First-principles data

Q: What does r2SCAN give for ScAlB2O6 (space group R-3, No. 148) (at a temperature of 600 K)?
A: The median phonon MFP for thermal transport is 17 nm, the median velocity of the phonons responsible for heat conduction is 5.1 km s⁻¹ and the median heat-carrier lifetime is 3.2 ps.

Task: estimate the r2SCAN+rVV10 result for ScInTe3 (space group Cmc21) (at 300 K).
Answer: median phonon MFP for thermal transport 53 nm, median velocity of the phonons responsible for heat conduction 1.6 km s⁻¹ and median heat-carrier lifetime 29 ps

Q: What does r2SCAN give for Ti2Ca2BaH14 (space group I4/mmm, No. 139) (at a temperature of 300 K)?
A: The median phonon MFP for thermal transport is 72 nm, the median velocity of the phonons responsible for heat conduction is 2.9 km s⁻¹ and the median heat-carrier lifetime is 23 ps.

Q: What does r2SCAN+rVV10 give for MnGdCsSe3 (space group Cmcm, No. 63) (at a temperature of 600 K)?
A: The median phonon MFP for thermal transport is 5.7 nm, the median velocity of the phonons responsible for heat conduction is 1.5 km s⁻¹ and the median heat-carrier lifetime is 4.2 ps.